Calculated properties

r²SCAN run on Sn3PtPd4La2 (P-4m2, #115), Mössbauer hyperfine parameters of 119Sn finished: mean isomer shift δ with respect to CaSnO3 or SnO2 = 1.77 mm/s